## Ge₂Mg₃O₁₂Si₂Zn in P1, #1
AM05 results
remark: doubtful: it includes the strain energy of another functional's geometry
E_f: -2.30 eV atom⁻¹

## AgCaFeP in P4/nmm, #129
DFT (r2SCAN) results
Ag-site V_zz: 13.2 ×10²¹ V/m²
Ag-site field-gradient asymmetry parameter: 0.00
P-site V_zz: 0.74 ×10²¹ V/m²
P-site field-gradient asymmetry parameter: 0.41